Compound; Symmetry; Functional; Result
ZrNbCo4; F-43m; r2SCAN; unit cell volume (Z = 4) 322.8 Å³
ScInN2; P4/mmm; PET-MAD-S 1.6 (machine-learned potential); "cell volume V 47.92 Å³; number of formula units Z 1"
SnAs2P2I2; R3m; PBE+D3(BJ); "cell volume (hexagonal axes) 517.5 Å³; number of formula units Z 3"
PdAl2; Fm-3m; r2SCAN; unit cell volume (12 atoms) 205.6 Å³
Zr3N2; Fddd; r2SCAN; unit cell volume (80 atoms) 1170 Å³
ordered AgInTe0.5Se1.5; Fmm2; MACE-MPA-0 (machine-learned potential); "volume of the conventional unit cell 977.4 Å³; number of atoms in the cell 32"
Na3NbS2Se2; Fmm2; r²SCAN+rVV10; "conventional cell volume 765.9 Å³; number of atoms in the cell 32"
cupromolybdite (Cu3Mo2O9); -; r2SCAN; volume of the conventional unit cell (Z = 4) 775.6 Å³